Simulation summary

## SrPdP6 [C2/m]
r2SCAN meta-GGA results
calculated band gap: 0.26 eV